Computed values

Calculations on Be2ZnHgS4 (space group P-42m) with hybrid DFT (HSE06) yield a cell volume V of 145.7 Å³ and a number of formula units Z of 1. Calculations on AlCo intermetallic (space group P4/mmm) with DFT-LDA yield a cell volume V (Z = 1) of 21.92 Å³ and a volume per atom of 10.96 Å³. With DFT (r2SCAN), we obtain for VPdAu3 intermetallic (space group Cm) a cell volume V of 163.4 Å³ and a number of formula units Z of 2. With DFT-LDA, we obtain for KNa2BN2 (space group I4/mmm) a cell volume V (12 atoms) of 172.1 Å³ and a volume per atom of 14.34 Å³. Calculations on the sodium lithium manganese iodide NaLiMnI4 (space group I-4) with r2SCAN+rVV10 yield a cell volume V (14 atoms) of 542.5 Å³. With SevenNet-0 (machine-learned potential), we obtain for Sc2RuNi (space group P4/mmm) a cell volume V of 65.42 Å³, a number of atoms in the cell of 4 and a volume per atom of 16.35 Å³. Calculations on SeOF2 (space group P1) with rVV10 yield a cell volume V (4 atoms) of 67.07 Å³. Calculations on C6H18B10O2 (space group P-1) with r2SCAN+rVV10 yield a cell volume V (72 atoms) of 608.4 Å³. With PET-MAD-S 1.6 (machine-learned potential), we obtain for Al2AsP (space group P21/m) a cell volume V of 359.2 Å³ and a number of formula units Z of 4. Calculations on the indium gallium aluminum arsenide In2Ga2Al3As7 (space group R3m) with r2SCANh yield a cell volume V (hexagonal axes) of 1017 Å³ and a number of formula units Z of 3. With revPBE, we obtain for rock-salt caesium fluoride (space group Fm-3m) a cell volume V of 229.4 Å³ and a number of formula units Z of 4. With DFT (PBEsol), we obtain for the barium gold hydride BaAu2H2 (space group R3m) a cell volume V (hexagonal axes) of 291.4 Å³ and a number of formula units Z of 3.